Br9 Rb3 V2 in No. 194
functional: r2SCAN+U+rVV10
mean on-site force constant Φii of Rb: 17 N/m
mean on-site force constant Φii of V: 166 N/m
mean on-site force constant Φii of Br: 64 N/m

O6 Pb2 Sb1 Y1 in No. 15
functional: r²SCAN
mean on-site force constant Φii of Pb: 95 N/m
mean on-site force constant Φii of Y: 228 N/m
mean on-site force constant Φii of Sb: 540 N/m
mean on-site force constant Φii of O: 169 N/m

Co3 Ru1 in No. 187
functional: r²SCAN
mean on-site force constant Φii of Co: 129 N/m
mean on-site force constant Φii of Ru: 235 N/m

Co1 Ga1 Zr1 in No. 189
functional: r²SCAN
mean on-site force constant Φii of Zr: 154 N/m
mean on-site force constant Φii of Co: 128 N/m
mean on-site force constant Φii of Ga: 131 N/m

La2 Mg1 S4 in No. 62
functional: r2SCAN+rVV10
mean on-site force constant Φii of La: 121 N/m
mean on-site force constant Φii of Mg: 110 N/m
mean on-site force constant Φii of S: 95 N/m

Eu2 Ho1 O6 Ta1 in No. 14
functional: r²SCAN
mean on-site force constant Φii of Eu: 112 N/m
mean on-site force constant Φii of Ho: 253 N/m
mean on-site force constant Φii of Ta: 437 N/m
mean on-site force constant Φii of O: 170 N/m

α-PtO2 in P-3m1
functional: r2SCAN+rVV10
mean on-site force constant Φii of Pt: 684 N/m
mean on-site force constant Φii of O: 286 N/m

Eu1 F6 K2 in No. 71
functional: r²SCAN
mean on-site force constant Φii of K: 50 N/m
mean on-site force constant Φii of Eu: 278 N/m
mean on-site force constant Φii of F: 77 N/m